Calculated properties

PET-MAD-S 1.6+D3(BJ) (machine-learned potential) predicts that a freestanding sheet of 3R-moly disulfide in No. 160 (3 layers) has a cleavage energy of 0.5 J/m².

PBEsol+DMFT at 600 K with J = 0.78 eV and a fixed double counting, paramagnetic gives LaCo3 in R-3m (j: 0.78, double counting: fixed, kelvin: 600) a paramagnet's gap by DMFT of 0.0 eV, a mass enhancement by DMFT of 2.2, an electronic heat capacity coefficient γ by DMFT, per formula unit of 68.3 mJ/(mol K²), a paramagnet's largest lasting local moment along one axis by DMFT of 0.8 μB and a largest instantaneous local moment along one axis by DMFT of 1.58 μB.